Computed values

Q: What does DFT (r2SCAN) give for thio-LISICON Li4GeS4?
A: The gap slope with pressure is -33.1 meV/GPa, the calculated gap slope with log volume is 1.15 eV, the calculated least direct gap slope with log volume is 1.54 eV and the hydrostatic bulk modulus is 34.8 GPa.

Q: What does r2SCAN+rVV10 give for C10H16Cu3N10Zn in P-1?
A: The gap slope with pressure is -86.5 meV/GPa, the calculated gap slope with log volume is 1.57 eV and the hydrostatic bulk modulus is 18.1 GPa.

Q: What does r2SCAN+rVV10 give for Bi6MnTe10 in R-3m?
A: The gap slope with pressure is -120 meV/GPa, the calculated gap slope with log volume is 3.50 eV, the calculated least direct gap slope with log volume is 3.34 eV, the log moment slope with log volume is -0.01 and the hydrostatic bulk modulus is 29.2 GPa.

Task: estimate the DFT (r2SCAN) result for AgTaWO6 in P-31c.
Answer: gap slope with pressure -61.8 meV/GPa, calculated gap slope with log volume 3.71 eV, calculated least direct gap slope with log volume 3.59 eV and hydrostatic bulk modulus 60.0 GPa

Task: estimate the DFT (r2SCAN) result for Sr2BiAlO6 in P21/c.
Answer: gap slope with pressure 47.0 meV/GPa, calculated gap slope with log volume -7.18 eV, calculated least direct gap slope with log volume -7.14 eV and hydrostatic bulk modulus 153 GPa

Q: What does r2SCAN+rVV10 give for BaTm2Te4 in Pnma (remark: 4f levels left out)?
A: The gap slope with pressure is -72.5 meV/GPa, the calculated gap slope with log volume is 3.35 eV, the calculated least direct gap slope with log volume is 3.35 eV and the hydrostatic bulk modulus is 46.3 GPa.

Task: estimate the r2SCAN+rVV10 result for BaAg2ZrS4 in I222.
Answer: gap slope with pressure -107 meV/GPa, calculated gap slope with log volume 4.44 eV, calculated least direct gap slope with log volume 3.09 eV and hydrostatic bulk modulus 41.5 GPa

Task: estimate the DFT (r2SCAN) result for PtAsP in P213.
Answer: gap slope with pressure 30.8 meV/GPa, calculated gap slope with log volume -5.26 eV, calculated least direct gap slope with log volume -3.37 eV and hydrostatic bulk modulus 171 GPa

Q: What does DFT (r2SCAN) give for Ba3In2O5F2 in I4/mmm?
A: The gap slope with pressure is 59.1 meV/GPa, the calculated gap slope with log volume is -5.69 eV, the calculated least direct gap slope with log volume is -8.13 eV and the hydrostatic bulk modulus is 96.2 GPa.

Q: What does r2SCAN+U give for Zn2Fe3VO8 in C2/m?
A: The gap slope with pressure is -11.2 meV/GPa, the calculated gap slope with log volume is 2.06 eV, the calculated least direct gap slope with log volume is 1.58 eV, the log moment slope with log volume is 0.12 and the hydrostatic bulk modulus is 185 GPa.

Q: What does DFT (r2SCAN) give for Li5TlO4 in P42/nmc?
A: The gap slope with pressure is 32.8 meV/GPa, the calculated gap slope with log volume is -2.78 eV, the calculated least direct gap slope with log volume is -2.78 eV and the hydrostatic bulk modulus is 84.8 GPa.

Task: estimate the DFT (r2SCAN) result for feldspar-type SrGa2Si2O8.
Answer: gap slope with pressure 37.1 meV/GPa, calculated gap slope with log volume -3.10 eV, calculated least direct gap slope with log volume -3.34 eV and hydrostatic bulk modulus 83.7 GPa